Crystal & Space group & System & Method & Result \\
\hline
CeAsSe & Pnma & - & r2SCAN meta-GGA & average Bader charge of Ce 1.74 e; average Bader charge of As -0.55 e; average Bader charge of Se -1.19 e \\
K$_{2}$AcLaSe$_{4}$ & P2/m & - & MACE-MPA-0 (machine-learned potential) & lowest ω$_{opt}$(Γ) (< 0 if imaginary) 51.48 1/cm \\
hcp cobalt & - & substitutional As atom (As$_{\mathrm{Co}}$), sublattice concentration 1/36 & r2SCAN+rVV10 & energy of substitution 0.1 eV \\
ordered In$_{0.5}$Ga$_{1.5}$O$_{3}$ & Cm & - & r2SCAN meta-GGA & stiffness coefficient c$_{44}$ 30.8 GPa; stiffness coefficient c$_{55}$ 64.3 GPa; stiffness coefficient c$_{66}$ 80.7 GPa; stiffness coefficient c$_{15}$ 51.0 GPa; stiffness coefficient c$_{25}$ 39.4 GPa; stiffness coefficient c$_{35}$ 25.6 GPa \\
KSrIrH6 & F-43m & - & HSE06 hybrid DFT & calculated smallest valence-to-conduction band separation at the same k-point 4.59 eV; calculated band gap in the presence of spin-orbit coupling 4.18 eV; calculated minimum direct band gap with spin-orbit coupling 4.26 eV \\
AuGaCr$_{4}$S$_{8}$ & F-43m & - & r2SCAN meta-GGA & compression modulus 96 GPa \\
Ca$_{2}$SiSe$_{4}$ & Cmmm & - & HSE06 hybrid DFT & threshold energy for strong absorption (10 per micrometer) 3.025 eV; R(589 nm) 19.75 %; refractive index at 589 nm 2.589; k (589 nm) 0.154; refractive index at 193 nm 2.320; k (193 nm) 2.227 \\
Cs3TbF6 & Fm-3m & holes & r2SCAN with spin–orbit coupling & thermopower S with 1e+18 carriers/cm³ at 600 K 814 uV/K; thermopower S with 1e+19 carriers/cm³ at 600 K 615 uV/K; thermopower S with 1e+20 carriers/cm³ at 600 K 417 uV/K; thermopower S with 1e+21 carriers/cm³ at 600 K 223 uV/K \\
RbPd2F5 & Imma & - & r2SCAN meta-GGA & Pd–F nearest-neighbor distance 1.97 angstrom; Rb–F nearest-neighbor distance 2.90 angstrom \\
CuMg$_{2}$AlSe$_{4}$ & I-42m & - & r2SCAN shifted to the HSE06 gap & index of refraction at 589 nm for light polarized perpendicular to the c-axis 2.40; refractive index for 589 nm light polarised parallel to the c-axis 2.34 \\
HfGaAs & P4/nmm & - & DFT (PBEsol) & D(E) averaged from about 0.2 eV below to about 0.2 eV above E$_{F}$ 0.563 states/eV per atom; modulus of rigidity (Hill average) 47.08 GPa; Young's modulus (Voigt–Reuss–Hill average) 124.2 GPa; C$_{11}$ 188.0 GPa; C$_{12}$ 109.1 GPa; C$_{13}$ 69.02 GPa \\
Ru$_{3}$ZnSi$_{2}$ & P4/mmm & under 3 GPa & DFT (PBEsol) & calculated E$_{gap}$ 0.0 eV \\